Calculated properties

Q: What does r2SCAN meta-GGA give for CuPdSe4 in P2/c?
A: The unit cell volume (Z = 2) is 246.4 Å³.

Q: What does rigid-ion Morse (force field) give for MgZnSnSiO6 in R3, no. 146?
A: The unit cell volume (hexagonal axes) is 306.4 Å³ and the number of atoms in the cell is 30.

Task: estimate the PBE+D3(BJ) result for InNbS2Se2 in P3m1.
Answer: unit cell volume (6 atoms) 126.9 Å³ and volume per atom 21.15 Å³

Q: What does SevenNet-0 (machine-learned potential) give for cubic double perovskite Ba2BiTaO6?
A: The unit cell volume is 656.7 Å³ and the number of formula units Z is 4.

Q: What does PW91 give for body-centered cubic Au?
A: The unit cell volume is 36.62 Å³, the number of atoms in the cell is 2 and the volume per atom is 18.31 Å³.

Task: estimate the DFT-LDA result for ordered AlSe0.5S0.5 in R3m, no. 160.
Answer: unit cell volume (hexagonal axes) 267.7 Å³ and number of atoms in the cell 12

Q: What does EAM (force field) give for CoAgAl in P3m1, no. 156?
A: The unit cell volume is 44.80 Å³ and the number of formula units Z is 1.

Task: estimate the HSE06 hybrid DFT result for B3 MgS.
Answer: unit cell volume 181.7 Å³, number of atoms in the cell 8 and volume per atom 22.71 Å³

Q: What does r2SCAN meta-GGA give for Mg2Sc2Zr in I4/mmm, no. 139?
A: The unit cell volume (Z = 2) is 235.1 Å³.

Q: What does DFT (PBEsol) give for NiH in Fm-3m, no. 225?
A: The unit cell volume is 49.46 Å³, the number of formula units Z is 4 and the volume per atom is 6.182 Å³.

Q: What does rev-vdW-DF2 give for 1T-HfTe2 in P-3m1?
A: The unit cell volume (3 atoms) is 89.60 Å³.

Task: estimate the r2SCAN meta-GGA result for Sr4Si3O10 in I4/mmm, no. 139.
Answer: unit cell volume (Z = 2) 364.7 Å³ and volume per atom 10.73 Å³

Q: What does r2SCAN meta-GGA give for KAgCu(CN)3 in Cm, no. 8?
A: The unit cell volume is 368.1 Å³, the number of formula units Z is 2 and the volume per atom is 20.45 Å³.

Task: estimate the MACE-MPA-0+D3(BJ) (machine-learned potential) result for CsVSe3 in C2221, no. 20.
Answer: unit cell volume 558.1 Å³ and number of formula units Z 4

Task: estimate the DFT (PBE) result for Ba3ZrNbSnO9 in Amm2, no. 38.
Answer: unit cell volume 440.7 Å³ and number of atoms in the cell 30

Q: What does r2SCAN meta-GGA give for La3Ir2Cu in Pnma, no. 62?
A: The unit cell volume (24 atoms) is 589.9 Å³.